## Ta2TiNb3Mo10 (Amm2, #38)
r2SCAN+SOC results
remark: doubtful: it includes the strain energy of another functional's geometry
TaNb2Mo5–TaTi2Mo5 mixing energy (I4/mmm endmembers as reference): -6.029 meV per atom